compound; space group; system; functional; remark; result
FeSi2; I4/mcm; -; BLYP+SOC; not the ground state; "DOS within ~0.2 eV of EF 0.430 states/eV per atom; highest spin moment of any atom 0.983 Bohr magnetons; largest magnitude of the atomic orbital moment μL 0.013 Bohr magnetons"
Sc3ZnN; Cmcm; -; DFT (r2SCAN); -; DOS within ~0.2 eV of EF 0.868 states/eV per atom
2H-Ag; -; +1.5% shear strain between [11-20] and [0001]; DFT (r2SCAN); -; "DOS within ~0.2 eV of EF 0.267 states/eV per atom; mean Fermi velocity ⟨vF⟩ 14.22 10⁵ m/s; energy relative to the unstrained structure 0.162 meV per atom; shear stress 0.305 GPa"
Hf2Si3C4Ge; R3m; at 6 GPa; SCAN; -; DOS within ~0.2 eV of EF 0.281 states/eV per atom
Mo2IrNiGe2; P-4m2; (001) surface, 18.9 Å film; r²SCAN+rVV10; -; "DOS within ~0.2 eV of EF 0.665 states/eV per atom; spin polarisation near the Fermi level -0.68 %; highest spin moment of any atom 0.887 Bohr magnetons"
CsTlRuH6; F-43m; -; DFT (PBEsol); -; DOS within ~0.2 eV of EF 0.647 states/eV per atom
BaCaSnBiO6; F-43m; at 3 GPa; TPSS; -; DOS within ~0.2 eV of EF 0.108 states/eV per atom
Nb3FeCu; Fmmm; -2.25% biaxial strain in the (001) plane, other dimensions held; DFT (PBEsol); -; "DOS within ~0.2 eV of EF 1.069 states/eV per atom; energy relative to the unstrained structure 18.20 meV per atom; avg. in-plane stress (+ = tension) -8.833 GPa"
RhCuPt3; I4mm; -; BEEF-vdW; -; DOS within ~0.2 eV of EF 0.827 states/eV per atom
Mg3La3Zn2Al; P-62m; -; AM05; -; DOS within ~0.2 eV of EF 0.764 states/eV per atom
TaBAsO; P4/nmm; -; SCAN+rVV10; -; DOS within ~0.2 eV of EF 0.431 states/eV per atom
HfZrTa2Si2; -; slab cut parallel to the (100) plane, about 8 Å thick, with Ti for the outermost Ta; vdW-DF-cx; -; DOS within ~0.2 eV of EF 1.023 states/eV per atom
Ca2Ni4AgAs3; P-4m2; -; DFT (r2SCAN); -; DOS within ~0.2 eV of EF 0.517 states/eV per atom
Mn4AlC2As; P-6m2; spins ferromagnetic; rVV10; -; "DOS within ~0.2 eV of EF 0.648 states/eV per atom; spin polarisation near the Fermi level -17.07 %; highest spin moment of any atom 1.833 Bohr magnetons"
Pd5Al3; Cmmm; on the lattice of Ni5Al3; DFT (PBEsol); -; DOS within ~0.2 eV of EF 0.273 states/eV per atom
V2Pb; I4/mmm; on the lattice of V2Sn; r²SCAN-L; -; "DOS within ~0.2 eV of EF 0.643 states/eV per atom; mean Fermi velocity ⟨vF⟩ 2.942 10⁵ m/s"
IrCuO3; C2/m; -; TASK; doubtful: the average over energy may be far from the value at the Fermi level itself, and can even change the other way; DOS within ~0.2 eV of EF 0.681 states/eV per atom
In3GaN2As2; Amm2; -; r²SCAN+rVV10; -; DOS within ~0.2 eV of EF 0.132 states/eV per atom
PuGa2; P6/mmm; +0.75% biaxial strain in the (11-20) plane; DFT (r2SCAN); -; "DOS within ~0.2 eV of EF 0.952 states/eV per atom; mean Fermi velocity ⟨vF⟩ 2.450 10⁵ m/s; spin polarisation near the Fermi level 46.03 %; highest spin moment of any atom 5.332 Bohr magnetons; energy relative to the unstrained structure 0.621 meV per atom; avg. in-plane stress (+ = tension) 1.001 GPa"
Nb2V2C3; R3m; -; MGGAC; -; DOS within ~0.2 eV of EF 0.524 states/eV per atom
ScHfO2; P6_3/mmc; on the lattice of ScHfN2; DFT-LDA; -; DOS within ~0.2 eV of EF 0.419 states/eV per atom
CaLaNi4Ge2 (11-20) surface; P-6m2; 8.1 Å film; r²SCAN+rVV10; doubtful; DOS within ~0.2 eV of EF 0.738 states/eV per atom
HfNb2Mo; P4/mmm; +4.5% shear strain between [001] and [100]; optB88-vdW; -; "DOS within ~0.2 eV of EF 1.216 states/eV per atom; mean Fermi velocity ⟨vF⟩ 4.240 10⁵ m/s; energy relative to the unstrained structure 4.648 meV per atom; shear stress 1.800 GPa"
V3Mo2; R-3m; at 6 GPa; mBEEF; -; DOS within ~0.2 eV of EF 0.756 states/eV per atom